DFT results

Crystal	Symmetry	Method	Remark	Result
lacunar spinel V4GeSe8	F-43m	DFT-r2SCAN	another spin order may be lower	total magnetic moment 4.44 μB per formula unit
GdTa4O12	Pm	DFT-r2SCAN	-	total magnetic moment per formula unit 8.00 μ_B